Q: What does the learned potential PET-OMat (on structures that it relaxed and DFT didn't) give for lithium chromium molybdenum oxide (LiCrMo2O8) [P2, #3] (ion: Li, by: vacancy)?
A: The migration barrier for Li by vacancies, by a learned potential is 0.91 eV and the migration barrier for Li by vacancies in all three directions, by a learned potential is 2.44 eV.

Task: estimate the the learned potential PET-MAD (on structures that it relaxed and DFT didn't) result for LiBO2 [I-42d] (ion: Li, by: vacancy).
Answer: migration barrier for Li by vacancies, by a learned potential 0.19 eV and migration barrier for Li by vacancies in all three directions, by a learned potential 0.19 eV